DFT results

With BEEF-vdW, we obtain for AgScSe2 [P-3m1, #164] a unit cell volume (4 atoms) of 90.78 Å³ and a volume per atom of 22.69 Å³. Calculations on Cs6OS2 [P-3m1, #164] with r2SCAN meta-GGA yield a unit cell volume of 330.4 Å³ and a number of atoms in the cell of 9. Calculations on ZrTi2S2Se4 [C2] with rVV10 yield a unit cell volume of 410.6 Å³ and a number of formula units Z of 2. Calculations on F2Ge [Fm-3m, #225] with rev-vdW-DF2 yield a unit cell volume of 166.1 Å³, a number of atoms in the cell of 12 and a volume per atom of 13.84 Å³. With r2SCAN meta-GGA, we obtain for T′-La2O4Pd [I4/mmm, #139] a unit cell volume (14 atoms) of 207.9 Å³. With r2SCAN meta-GGA, we obtain for ScMn2Ni4Si2 [I4/mmm] a unit cell volume (18 atoms) of 232.2 Å³. With HSE06 hybrid DFT, we obtain for rhombohedral Lu6MoO12 [R-3, #148] a unit cell volume (hexagonal axes, Z = 3) of 736.4 Å³. With DFT (PBEsol), we obtain for HfMoN2Ru2 [P4mm, #99] a unit cell volume (6 atoms) of 74.43 Å³. Calculations on BiMg2N4Sb [I-4m2, #119] with revPBE yield a unit cell volume of 213.2 Å³ and a number of formula units Z of 2. Calculations on FePd6Ti [P6_3/mmc, #194] with r2SCAN meta-GGA yield a unit cell volume of 233.8 Å³, a number of formula units Z of 2 and a volume per atom of 14.61 Å³. With PET-OMAD-S (machine-learned potential), we obtain for MgPd2Zn [P4/mmm, #123] a unit cell volume of 58.45 Å³ and a number of formula units Z of 1. With PET-OMat-S (machine-learned potential), we obtain for HgMnTe2 [Pmmm] a unit cell volume of 108.2 Å³, a number of atoms in the cell of 4 and a volume per atom of 27.04 Å³. With r2SCAN meta-GGA, we obtain for Ir3Os2Y [P6/mmm, #191] a unit cell volume of 103.6 Å³, a number of formula units Z of 1 and a volume per atom of 17.27 Å³. With optB88-vdW, we obtain for Ruddlesden-Popper HfO4Sr2 [I4/mmm, #139] a unit cell volume of 214.2 Å³ and a number of formula units Z of 2. Calculations on AgCo3O12V4 [C2/m, #12] with PBE+U yield a unit cell volume (40 atoms) of 411.2 Å³. With r2SCAN meta-GGA, we obtain for Ag3O [P-31m, #162] a unit cell volume (8 atoms) of 121.9 Å³. With DFT (PBE), we obtain for rock-salt CaS [Fm-3m, #225] a unit cell volume (Z = 4) of 186.4 Å³. Calculations on Au2CTa2 [R-3m, #166] with DFT (PBEsol) yield a unit cell volume (hexagonal axes) of 225.8 Å³ and a number of formula units Z of 3. Calculations on LiCrSnO4 [Imma] with r2SCAN meta-GGA yield a unit cell volume (Z = 4) of 313.6 Å³. With r2SCAN+D3(BJ), we obtain for Al2AsGaP2 [Imm2, #44] a unit cell volume of 251.5 Å³ and a number of atoms in the cell of 12. With DFT (PBEsol), we obtain for AlGa2NP2 [P3m1, #156] a unit cell volume (Z = 1) of 102.4 Å³. Calculations on O7P2V [Pbca, #61] with r2SCAN+U yield a unit cell volume of 524.8 Å³ and a number of atoms in the cell of 40. Calculations on Ge3LaRh [I4mm, #107] with r2SCAN meta-GGA yield a unit cell volume (10 atoms) of 198.5 Å³. Calculations on Cl3FNa4 [Pm-3m, #221] with DFT (PBEsol) yield a unit cell volume of 160.9 Å³ and a number of formula units Z of 1.